When CaVTeO6 in P-31c is calculated with r²SCAN, the total magnetic moment is 0.00 μB per formula unit.
We ran r²SCAN on ThNBr in P4/nmm and found that its total magnetic moment is 0.00 μB per formula unit.
When rhombohedral TlFe(SO4)2 in R-3, no. 148 is calculated with r2SCAN+U, the total magnetic moment is 0.00 μB per formula unit.
We ran r2SCAN+rVV10 on hexagonal CdTe in P6422, no. 181 and found that its total magnetic moment is 0.00 μB per formula unit.
When CuGe2Sn3O6 in P4mm is calculated with PBE, the total magnetic moment is 0.13 μB per formula unit.
We ran MS0 on Ti4MnAu3 in P4/mmm (remark: another spin order may be lower) and found that its total magnetic moment is 1.80 μB per formula unit.
We ran optPBE-vdW on MnFePt2Ni4 in Pmm2 (remark: another spin order may be lower) and found that its total magnetic moment is 9.76 μB per formula unit.
When tetragonal RbFeH4 in P4/mmm, no. 123 is calculated with HSE06 (remark: not the ground state), the total magnetic moment is 0.00 μB per formula unit.
We ran r2SCAN+rVV10 on triclinic CsZn4Ga3Al2Te3Se9 in P1, no. 1 and found that its total magnetic moment is 0.00 μB per formula unit.
When Sc2HfN in R-3m is calculated with r²SCAN (remark: the magnetic order is undecided), the total magnetic moment is 0.5 μB per formula unit.
When hexagonal AuNbS2 in P-6m2, no. 187 is calculated with r²SCAN, the total magnetic moment is 0.00 μB per formula unit.
When In3AlSe4 in P3m1 is calculated with r²SCAN, the total magnetic moment is 0.00 μB per formula unit.